First-principles data

HISS gives CsNa2InCl6 (R3) a C33 of 27.39 GPa, a C44 of 5.98 GPa, a VRH Poisson's ratio of 0.318, a longitudinal sound speed in the polycrystalline material of 2.842 km s⁻¹, a transverse acoustic velocity vT in polycrystalline form of 1.467 km s⁻¹ and a θD^el of 158.9 K.